DFT results

* delta-GeS$_{2}$: r2SCAN+rVV10 highest phonon frequency 435 cm-1, mean phonon frequency 238 cm-1, Debye temperature of the mean phonon frequency 457 K, widest phonon gap 128 cm-1, zero point energy 44.3 meV/atom, isochoric specific heat at 298 K 0.478 J/(g K) [experimental value: GeS2 (amorphous): Debye temperature 170 K (low-temperature limit)]